DFT results

Within r2SCAN+U, ScTaV2O6 in R3 is found to have a ΔH<sub>f</sub> of -3.00 eV atom⁻¹.
FrMnBr<sub>3</sub> in No. 194 was studied in r2SCAN+U+rVV10, where its hole effective mass in the ab plane equals 3.2 m₀ and its hole effective mass along the c axis equals 24 m₀.
SrPtSn<sub>3</sub> in No. 42 was studied in optB88-vdW, where its N(E) within ~0.4 eV of E<sub>F</sub> equals 0.368 states/eV per atom.
Zn substituting for Si (5-fold site) in YIr2Si2 in P4/nmm (25% Zn) was studied in vdW-DF, where its N(E) within ~0.4 eV of E<sub>F</sub> equals 0.531 states/eV per atom.
Within r2SCAN, Sc<sub>3</sub>C(0001) in No. 166 (terminated by a half-occupied layer of C over Sc) is found to have a site-projected magnetic moment of the outermost Sc atoms of 0.22 Bohr magnetons.
Ca and Pd on each other's sites in CaPdF<sub>4</sub> in No. 140 (charge: 0) was studied in r2SCAN, where its ΔE for site exchange of a nearby atom pair equals 2.03 eV.
A zirconium substitutional on samarium in Li₃SmSb₂ in P3̄m1 (in the growth that favours it most) was studied in r2SCAN with HSE06 band edges (remark: further charges may be stable), where its formation energy E<sub>f</sub> of the defect with charge +1 for a Fermi level at the top of the valence band equals 0.59 eV.
C<sub>17</sub>H<sub>22</sub>O<sub>5</sub>S in No. 1 (under 3 GPa pressure) was studied in HSE06+D3(BJ), where its calculated direct gap E<sub>g</sub>,dir equals 4.562 eV.
Tl3CrU2S6 in C2/m was studied in r2SCAN+rVV10, where its first-neighbor distance r(Cr–S) equals 2.51 Å, its first-neighbor distance r(U–S) equals 2.71 Å and its first-neighbor distance r(Tl–S) equals 3.16 Å.
Within r2SCAN+rVV10, C<sub>9</sub>H<sub>11</sub>IO<sub>3</sub> in No. 2 is found to have an electron density-of-states effective mass of 5.6 m₀, a CB effective density of states at 300 K of 3.3e+20 cm⁻³, an energy separation between the two lowest conduction bands of 0.02 eV, a hole eff. mass of 4.1 m₀, an effective hole mass for density of states calculations of 4.7 m₀ and an effective valence band density of states (300 K) of 2.6e+20 cm⁻³.
Within HSE06, ordered Ge<sub>0.25</sub>Si<sub>0.75</sub>O<sub>2</sub> in No. 12 is found to have a calculated VBM–CBM gap of 6.17 eV.
A selenium interstitial (Se<sub>i</sub>) in Cd<sub>2</sub>ZnSe<sub>3</sub> in No. 44 was studied in r2SCAN+rVV10 with HSE06 band edges, where its unpaired electron count at charge +2 equals 0.00, its unpaired electron count at charge +1 equals 1 and its unpaired electron count at charge 0 equals 0.00.
BiS (bismuth monosulfide) in No. 62 was studied in r2SCAN+rVV10, where its Bader volume averaged over Bi sites equals 27.4 Å³ and its Bader volume averaged over S sites equals 27.6 Å³.
Within LAK, Ta<sub>4</sub>NbGa<sub>3</sub> in No. 139 is found to have a mean atomic volume of 17.5 Å3/atom.
R-3c LaAlO3(10-14) on I-42d CuInS2(110) was studied in r2SCAN+rVV10, where its work per unit area to separate the interface into two free surfaces equals 1.36 J/m², its d<sub>min</sub> (film–substrate) equals 2.18 Å and its interface dipole barrier equals -1.01 eV.
Within r2SCAN+rVV10, BaSrLa<sub>2</sub>Se<sub>4</sub> in No. 10 is found to have a DOS at the Fermi level of 0.44 per eV per atom.